When RbCaSb (No. 129) is calculated with DFT (r2SCAN), the enthalpy of formation is -1.00 eV/atom.
We ran DFT (r2SCAN) on MgNb2Ni9 (P4/mmm) and found that its enthalpy of formation is -0.21 eV/atom.